Calculations on orthorhombic NaV₄O₁₀F (space group No. 42) (temperature: 300) with Boltzmann equation in PET-MAD, on a structure that the potential relaxed and DFT didn't yield a share of the lattice thermal conductivity that is tunnelling between modes at 300 K by the Boltzmann equation in a learned potential of 33.00 %, a share of the heat-carrying phonons' scattering that is by four-phonon collisions at 300 K by the Boltzmann equation in a learned potential of 21.0 %, a free path beyond which half of the heat is carried at 300 K by the Boltzmann equation in a learned potential of 2.6 nm, a lattice thermal conductivity along a at 300 K by the Boltzmann equation in a learned potential of 1.67 W/(m K), a lattice thermal conductivity along b at 300 K by the Boltzmann equation in a learned potential of 0.73 W/(m K) and a lattice thermal conductivity along c at 300 K by the Boltzmann equation in a learned potential of 2.02 W/(m K).